MoSc$_7$La$_8$O$_{24}$(01$\bar{1}$) (space group P$\bar{1}$, triclinic) by r2SCAN (remark: may be polar) => surface formation energy 1.5 J m-2
ordered Zr$_{0.25}$Ti$_{0.75}$Si (space group Pm, monoclinic) by PBEsol => compression modulus 154 GPa
LaNiPdGa (space group P-3m1) by r2SCAN => colour parameter L* 75, CIELAB red-green coordinate a* 0.00, CIELAB b* 4, chroma C* 4
K$_3$SiS$_3$ (space group C2/m, monoclinic) by r2SCAN => mean atomic volume 27 Å3/atom
MgSbF5 (space group P21/c) by r2SCAN => Mg-projected mean phonon frequency 327 cm-1, Sb-projected mean phonon frequency 160 cm-1, F-projected mean phonon frequency 274 cm-1
Cu$_2$BaF$_7$ (space group C2/c, monoclinic) by r2SCAN => D$_{calc}$ 5.19 g cm⁻³
Pb$_5$MgO$_6$ (space group P4mm, tetragonal), at 3 gigapascals by LDA => computed smallest valence-to-conduction band gap at the same k-point 1.807 eV
PbMgF6 (space group R-3) by r2SCAN => DOS effective mass m$_d$* of the conduction band 0.85 m_0, electron effective density of states (Nc) at 300 K 2e+19 cm⁻³, m$_h$* 9.2 m_0, valence-band density-of-states effective mass 25 m_0, hole effective density of states (Nv) at 300 K 3.1e+21 cm⁻³, energy separation between the two highest valence bands 0.00 eV